First-principles data

compound  space group  system  functional  remark  result
LiBaHoTe3  Cmcm  -  r²SCAN+rVV10 shifted to the HSE06 gap  -  refractive index at 589 nm (along a) 3.17; refractive index at 589 nm (along b) 2.88; refractive index at 589 nm (along c) 2.92
ScNi15Ge4  P4/mmm  -  r2SCAN meta-GGA  -  energy of formation -0.26 eV per atom
La4Ag3O4S4  I-42m  -  r2SCAN meta-GGA  -  field gradient Vzz (La) 8.91 ×10²¹ V/m²; field gradient's asymmetry (La) 0.11; quadrupole coupling size (La) 44.4 MHz; highest NQR line (La) 9.50 MHz; field gradient Vzz (S) -5.82 ×10²¹ V/m²; field gradient's asymmetry (S) 0.18
Y3LuO8  Cm  -  r2SCAN meta-GGA  -  volume 12.7 Å³ per atom
Sr4AlNbO8  P2_1/c  N atom occupying an O lattice site (NO), site 4e at 0.05 0.71 0.87  r²SCAN with HSE06 band edges  -  zero phonon line (electron capture at charge 0) 2.82 eV; relaxation energy (electron capture at charge 0) 1.45 eV; mean phonon energy (electron capture at charge 0) 55 meV; lower bound on the Huang Rhys factor (electron capture at charge 0) 26.1; classical barrier to nonradiative capture (electron capture at charge 0) 0.33 eV; emission peak if radiative (electron capture at charge 0) 1.37 eV
Nd3CuGeSe7  P6_3  -  r²SCAN+rVV10  -  mean electron mass 0.65 electron masses
Ag3Sn  Fm-3m  -  LAK  -  density of states within about 0.2 eV of the Fermi level 0.236 states/eV per atom; mean Fermi velocity 11.53 10⁵ m/s
Ti5PdZn2  I4/mmm  -  r2SCAN meta-GGA  -  wavelength (dip in reflectance) 520 nm; reflectance (dip in reflectance) 47 %
TaSi  Immm  temperature: 1600  PET-MAD corrected by r²SCAN  -  difference between the largest and the smallest expansion along the cell's axes, from 300 K to 1600 K, in dynamics under a potential corrected by DFT 15.3 10⁻⁶/K
La4Ni3O8  I4/mmm  at 600 K  r²SCAN+U  -  cubic forces at classical thermal displacements percent of harmonic 25; four phonon percent of heat carrying phonons scattering 15; tunnelling percent of conductivity 21
Zr2SiC  P6_3/mmc  -  r2SCAN meta-GGA  -  elastic constant C33 285.3 GPa; elastic constant C44 117.8 GPa; Poisson's ratio (Hill average) 0.238; longitudinal speed of sound in a polycrystal 7.162 km/s; transverse speed of sound in a polycrystal 4.202 km/s; elastic Debye temperature 547.9 K
chalcomenite (CuSeO3·2H2O)  -  -  r²SCAN and HSE06  signs depend on the cell's orientation  piezoelectric stress coefficient (e14) 0.00 C/m²; piezoelectric stress coefficient (e25) -0.02 C/m²; piezoelectric stress coefficient (e36) -0.24 C/m²
MgNiZn3  P1  -  r2SCAN meta-GGA  -  mean Bader basin volume (Mg) 6.2 Å³; mean Bader basin volume (Ni) 16.1 Å³; mean Bader basin volume (Zn) 16.3 Å³
Cr3Fe3Ge2  R32  on the lattice of Cr3Mo3Ge2  MS-B86bl  -  density of states within about 0.2 eV of the Fermi level 0.827 states/eV per atom; spin polarisation near the Fermi level -21.68 %; largest spin moment on one atom 2.445 μB
LiZrRhPb  F-43m  on the lattice of LiZrRhSn  BEEF-vdW  -  calculated band gap 1.20 eV
Bi2AsS2  C2/m  -  r²SCAN + spin-orbit coupling  The undoped crystal's own electrons and holes change the coefficient by 10 μV/K or more up to 10¹⁹ per cm³ at 300 K, up to 10¹⁹ at 600 K and up to 10²⁰ at 900 K, and the second set's often at heavier doping and lower temperature too. Those values, of which some even have their sign reversed, hang on the gap, and on giving electrons and holes the same relaxation time. r2SCAN usually makes a gap too narrow. HSE06 gives these bands a gap of 0.12 eV  undoped Seebeck coefficient (300 K) -27 μV/K; undoped Seebeck coefficient (600 K) -34 μV/K; undoped Seebeck coefficient (900 K) -47 μV/K